Computed values

Task: estimate the r2SCAN+rVV10 result for the erbium cobalt iodide Er3CoI3 (P2_1/m).
Answer: density 7.52 g/cm³, energy above competing phases -6 meV/atom and states at Fermi level 0.34 per eV per atom

Q: What does r2SCAN+rVV10 give for a-Ta19.4La7.4Al5.5O67.7 (remark: a learned potential made the glass)?
A: The density is 7.00 g/cm³.